compound; space group; case; method; remark; result; measured
Ti2Ag; I4/mmm; -; r²SCAN+D3(BJ); -; "DOS within ~0.2 eV of EF 0.616 states/eV per atom; average vF 3.685 10⁵ m/s"; -
trigonal Ta3Cr8Al; P3m1, no. 156; -; DFT-r2SCAN; -; K0 244 GPa; -
sarabauite (CaSb10O10S6); -; Te atom occupying a Sb lattice site (Te_Sb), Wyckoff position 8f (0.23, 0.41, 0.13); DD-RSH-CAM; The perfect crystal gains by a distortion that a defect or a carrier set off in another calculation, so it is probably unstable at 0 K, and these numbers are for the undistorted form; "(+/−) thermodynamic transition level above the valence band edge 1.50 eV; (+/−) thermodynamic transition level below the conduction band edge 1.39 eV"; -
monoclinic BaAsSe3; P2_1/c, no. 14; Br atom occupying a Se lattice site (Br_Se), Wyckoff position 4e at (0.13, 0.19, 0.95); DD-RSH-CAM; further charges may be stable; "(+/−) thermodynamic transition level above the valence band edge 1.51 eV; (+/−) thermodynamic transition level below the conduction band edge 1.35 eV"; -
monoclinic Mo4Ir5Ge; P2_1, no. 4; -; DFT-r2SCAN; -; "crystallographic density Dx 15.73 g/cm³; decomposition energy ΔEd (compound minus competing phases) 50 meV per atom; cohesive energy Ec 6.50 eV per atom; density of states at the Fermi level 0.58 per eV per atom"; -
monoclinic Ba3Bi2Sb4; C2/m, no. 12; -; r²SCAN+rVV10; -; formation energy -0.78 eV per atom; -
rhombohedral Pu2BrCl4; R-3m, no. 166; -; r²SCAN+U; -; "plutonium 6d density of states at the Fermi energy per eV per plutonium atom 0.026; plutonium 5f density of states at the Fermi energy per eV per plutonium atom 3.97; bromine 4p density of states at the Fermi energy per eV per bromine atom 0.042; chlorine 3p density of states at the Fermi energy per eV per chlorine atom 0.030"; -
rhombohedral NaTl2V3F12; R-3m, no. 166; -; r²SCAN+U; -; "ab-plane effective electron mass 4.0 m_0; conduction-band effective mass along c 13 m_0"; -
Ni(111) in contact with N-terminated ε-Fe2N-structured Ta2N(−12−11); -; -; r²SCAN+rVV10; this method failed its lab check; "work of separation W_sep 3.90 J m-2; interfacial work of adhesion (bounded above by 2γ of the metal) 3.90 J m-2; wetting angle θ 55 deg"; -
TaWC2; P63/mmc; -; DFT-r2SCAN; -; "crystallographic density Dx 15.11 g/cm³; decomposition energy ΔEd (compound minus competing phases) 193 meV per atom; cohesive energy Ec 8.03 eV per atom; density of states at the Fermi level 0.44 per eV per atom"; -
cubic Y2O3; -; vacancy–H defect pair (V_O–H_i); PBE0; -; (−/2−) thermodynamic transition level above the valence band edge 5.98 eV; -
orthorhombic Ce3Cu4Si4; Immm, no. 71; -; DFT-r2SCAN; -; formation energy -0.63 eV per atom; -
ZrTaV2Ge2; P4mm; -; DFT-r2SCAN; -; volume 15.9 Å^3/atom; -
tetragonal CuAs2O4; P4_2/mbc, no. 135; -; DFT-r2SCAN; -; "energy above hull (E_hull) 0.0 meV per atom; cohesive energy Ec 4.13 eV per atom; crystallographic density Dx 4.41 g/cm³"; density 4.49 g/cm³ (trippkeite, single crystal)
tetragonal Hf4CuZn; P4/mmm, no. 123; -; DFT-r2SCAN; -; "absolute value of the nuclear quadrupole coupling constant of zinc 4.91 MHz; Zn NQR frequency ν_NQR (highest line) 1.47 MHz"; -
spinel FeCr2S4; Fd-3m; -; BLYP; -; "longitudinal sound speed cl 5.90 km/s; vT 3.32 km/s; characteristic Debye temperature Θ 416 K"; Debye temperature 250 K (cubic spinel, Moessbauer Debye temperature, Moessbauer spectroscopy)